Calculations on tetragonal Re4GdSi2 (space group No. 136) with PBE+U yield a cell volume (14 atoms) of 228.2 Å³. Calculations on tetragonal Rh2WTi (space group No. 123) with DFT (PBE) yield a cell volume of 59.87 Å³ and a number of atoms in the cell of 4. Calculations on monoclinic AuNaP2 (space group No. 15) with DFT (r2SCAN) yield a cell volume of 324.5 Å³ and a number of atoms in the cell of 16. With r²SCAN+D3(BJ), we obtain for O1-nickel dioxide (space group No. 164) a cell volume of 29.13 Å³ and a number of formula units Z of 1. With DFT (r2SCAN), we obtain for trigonal AlGa2Sb3 (space group No. 156) a cell volume of 348.5 Å³ and a number of formula units Z of 2. With DFT (PBEsol), we obtain for monoclinic SnZnIn2N4 (space group No. 6) a cell volume of 115.9 Å³ and a number of atoms in the cell of 8. With DFT (r2SCAN), we obtain for rhombohedral Ir2Sn3Te3 (space group No. 148) a cell volume (hexagonal axes, Z = 6) of 1254 Å³. Calculations on cubic vanadium diselenide (space group No. 205) with r²SCAN+rVV10 yield a cell volume of 240.6 Å³, a number of atoms in the cell of 12 and a volume per atom of 20.05 Å³.